Computed values

| compound | symmetry | theory | result |
|---|---|---|---|
| monoclinic Mg-Cu-In compound Mg₄CuIn | C2/c | r2SCAN | Cu 3d PDOS at EF (states/eV/Cu atom) 0.057; In 5s PDOS at EF (states/eV/In atom) 0.080; In 5p PDOS at EF (states/eV/In atom) 0.52 |
| AgIn | Pmmn | r2SCAN | Ag 4d PDOS at EF (states/eV/Ag atom) 0.046; In 5s PDOS at EF (states/eV/In atom) 0.11; In 5p PDOS at EF (states/eV/In atom) 0.31 |
| cubic PbSe (lead selenide) | Pm3̄m | r2SCAN+rVV10 | Pb 6s PDOS at EF (states/eV/Pb atom) 0.053; Pb 6p PDOS at EF (states/eV/Pb atom) 0.12; Se 4p PDOS at EF (states/eV/Se atom) 0.43 |
| orthorhombic NbNi₆Sb (niobium nickel antimonide) | Pmm2 | r2SCAN | Nb 4d PDOS at EF (states/eV/Nb atom) 0.82; Ni 3d PDOS at EF (states/eV/Ni atom) 0.61; Sb 5s PDOS at EF (states/eV/Sb atom) 0.042; Sb 5p PDOS at EF (states/eV/Sb atom) 0.28 |
| orthorhombic ordered Mg₀.₅Zn₀.₅Ag | Imm2 | r2SCAN | Ag 4d PDOS at EF (states/eV/Ag atom) 0.024; Zn 3d PDOS at EF (states/eV/Zn atom) 0.004 |
| tetragonal Y-Ni-Ga compound YNi₂Ga₂ | P4/nmm | r2SCAN | Y 4d PDOS at EF (states/eV/Y atom) 0.78; Ni 3d PDOS at EF (states/eV/Ni atom) 0.56; Ga 4s PDOS at EF (states/eV/Ga atom) 0.045; Ga 4p PDOS at EF (states/eV/Ga atom) 0.48 |
| CaNi4Bi12 | Im-3 | r2SCAN+rVV10 | Ca 3d PDOS at EF (states/eV/Ca atom) 0.28; Ni 3d PDOS at EF (states/eV/Ni atom) 0.59; Bi 6s PDOS at EF (states/eV/Bi atom) 0.058; Bi 6p PDOS at EF (states/eV/Bi atom) 0.42 |
| Co2PdPt3 | P4/mmm | r2SCAN | Co 3d PDOS at EF (states/eV/Co atom) 1.07; Pd 4d PDOS at EF (states/eV/Pd atom) 0.62; Pt 5d PDOS at EF (states/eV/Pt atom) 0.44 |